Br1 Fe2 P1 (space group P4mm) by DFT-LDA (remark: another spin order may be lower) -> total magnetic moment per formula unit 4.76 μB
Ag2Au3 (space group P4/m) by r2SCAN meta-GGA -> total magnetic moment per formula unit 0.00 μB
Cs1 Na1 O6 Ta2 (space group Fm-3m) by r2SCAN meta-GGA -> total magnetic moment per formula unit 0.00 μB
CsCeSnSe3 (space group P21/m) by r2SCAN+rVV10 -> total magnetic moment per formula unit 1.00 μB
Ni5 Pt1 (space group P-3m1) by r2SCAN meta-GGA (remark: another spin order may be lower) -> total magnetic moment per formula unit 3.87 μB
Co1 F1 O3 V1 (space group P21/m) by r2SCAN+U -> total magnetic moment per formula unit 0.00 μB
GaSiO2 (space group Amm2) by r2SCAN meta-GGA -> total magnetic moment per formula unit 0.00 μB
O12 Tl5 V3 (space group C2/c) by r2SCAN+U -> total magnetic moment per formula unit 0.00 μB
Np4 O3 S1 (space group Pm-3m) by LDA+U (remark: another spin order may be lower) -> total magnetic moment per formula unit 16.89 μB
Al2 Cu2 S1 Te3 (space group C2) by r2SCAN meta-GGA -> total magnetic moment per formula unit 0.00 μB
Bi4OTe3IF3 (space group P3m1) by r2SCAN+rVV10 -> total magnetic moment per formula unit 0.00 μB
Co1 Ir4 Rh1 (space group Cmc21) by r2SCAN meta-GGA -> total magnetic moment per formula unit 0.00 μB
H6 La1 Th2 (space group I4/mmm) by r2SCAN+rVV10 -> total magnetic moment per formula unit 0.00 μB
Li2PbMoO6 (space group R3) by r2SCAN+rVV10 -> total magnetic moment per formula unit 0.00 μB
Br5 Mo1 Na2 O1 (space group I4mm) by HSE06 hybrid DFT (remark: not the ground state) -> total magnetic moment per formula unit 1.00 μB
Co6 Ge6 Y1 (space group Immm) by r2SCAN meta-GGA -> total magnetic moment per formula unit 0.00 μB